We ran HSE06+D3 on KNb3O6(SeO3)2 [R-3m] and found that its magnetic moment per formula unit is 0.00 μB.

When YbMg [Pm-3m] is calculated with DFT (r2SCAN), the magnetic moment per formula unit is 0.00 μB.